Task: estimate the r²SCAN+rVV10 result for BiAlS3 in P21/c, No. 14 (at 600 K).
Answer: intragrain lattice thermal conductivity along a for a grain size of 100 nm 0.78 W m⁻¹ K⁻¹, lattice thermal conductivity along the b axis within a single 100 nm grain 1.1 W m⁻¹ K⁻¹ and c-axis lattice thermal conductivity of a single 100 nm grain 0.57 W m⁻¹ K⁻¹

Task: estimate the r²SCAN+rVV10 result for a Cu2ZnSiTe4(001)/Mg2NF(001) stack.
Answer: work of interfacial separation 0.97 J m-2, shortest interatomic distance across the interface 1.95 Å and dipole-induced potential shift at the interface 1.08 eV

Task: estimate the r²SCAN with spin–orbit coupling result for FeV2O6 in P42nm, No. 102.
Answer: local orbital moment on Fe for spin quantisation along the c axis 0.017 μ_B and Fe orbital moment for magnetization along the a axis 0.013 μ_B

Task: estimate the DFT-r2SCAN result for Zr6C5 in C2/c.
Answer: atomic volume 14.3 Å³/atom

Task: estimate the r²SCAN+U result for Ca2Fe2O7 in Fd-3m, No. 227.
Answer: on-site magnetic moment m_Fe 3.03 μ_B

Task: estimate the r²SCAN+rVV10 result for a NiAl(111)/Y3Ge4(001) stack.
Answer: work of interfacial separation 2.74 J m-2, shortest interatomic distance across the interface 2.30 Å and contact potential Vc 1.44 eV

Q: What does r²SCAN+rVV10 give for Tl2Hg3Se4 in C2/c, No. 15?
A: The formation energy relative to the convex hull is 0.0 meV per atom, the cohesive energy (E_coh) is 2.30 eV/atom, the ρ_calc is 8.83 g/cm3 and the formation energy E_f calculated with spin–orbit coupling (SOC) is -0.312 eV/atom.

Task: estimate the r²SCAN with spin–orbit coupling result for electrons in the conduction band of SrPtGeO5 in C2/c, No. 15 (remark: The undoped crystal's own electrons and holes change the coefficient by 10 μV/K or more up to 10¹⁸ per cm³ at 600 K and up to 10¹⁹ at 900 K, and the second set's often at heavier doping and lower temperature too. Those values hang on the gap, and on giving electrons and holes the same relaxation time. r2SCAN usually makes a gap too narrow. HSE06 gives these bands a gap of 1.90 eV).
Answer: Seebeck coefficient α for a doping density of 1e+18/cm³ at 900 K -98 uV/K, Seebeck coefficient α for a doping density of 1e+19/cm³ at 900 K -226 uV/K, Seebeck coefficient α for a doping density of 1e+20/cm³ at 900 K -261 uV/K and Seebeck coefficient α for a doping density of 1e+21/cm³ at 900 K -113 uV/K

Task: estimate the DFT-PBEsol result for ScInAl2N4 in R3m, No. 160 (+1% biaxial strain in the (0001) plane).
Answer: theoretical smallest direct gap 2.465 eV

Q: What does DFT-r2SCAN give for Sr4CuGa3 in Pmm2, No. 25?
A: The hyperbolic bandwidth is 0.00 eV and the average interband ε₂ between 800 and 2500 nm is 25.

Q: What does r²SCAN with HSE06 band edges give for Si-site P (PSi) in Ag2ZnSiS4 in Pc, No. 7 (remark: further charges may be stable)?
A: The 0–0 transition energy for hole capture starting from charge state -1 is 2.14 eV, the structural relaxation energy after a defect of charge -1 captures a hole is 0.60 eV, the mean phonon energy ħω for hole capture at q = -1 is 30 meV, the Huang–Rhys factor S (lower bound, hole capture, q = -1) is 19.9, the classical barrier height Eb for nonradiative h⁺ capture at q = -1 is 1.00 eV and the peak emission energy Eem for hole capture at charge -1 (if radiative) is 1.55 eV.

Q: What does r²SCAN+rVV10 give for an excess electron self-trapped as a small polaron in AgCu2NbSe4 in P-42m, No. 111 (remark: no self-trapped carrier was found)?
A: The trapping energy E_trap is 0.00 eV.

Q: What does r²SCAN with HSE06 band edges give for a Mg self-interstitial (Mg_i) in calcium ferrite-type MgAl2O4 in Pnma, No. 62 (in the growth that favours it most) (remark: further charges may be stable)?
A: The defect formation energy ΔHD,q (q = +2, EF = EV) is -2.73 eV and the defect formation energy ΔHD,q (q = +1, EF = EV) is 3.27 eV.

Q: What does PET-OMat-S (machine-learned potential) give for Ta3Ru4Zn in R-3m, No. 166?
A: The bulk modulus K is 233 GPa.

Q: What does r²SCAN with spin–orbit coupling give for valence-band holes in BaYCuTe2S in Cmcm, No. 63 (remark: The undoped crystal's own electrons and holes change the coefficient by 10 μV/K or more up to 10¹⁹ per cm³ at 900 K, and the second set's often at heavier doping and lower temperature too. Those values hang on the gap, and on giving electrons and holes the same relaxation time. r2SCAN usually makes a gap too narrow. HSE06 gives these bands a gap of 1.06 eV)?
A: The highest power factor normalised by the relaxation time at 300 K with a Seebeck coefficient of magnitude no less than 100 microvolts per K is 4.4 ×10¹⁰ W/(m K² s).

Q: What does DFT-r2SCAN give for NiIrS4 in P21/c, No. 14?
A: The elastic constant C46 is -0.2 GPa.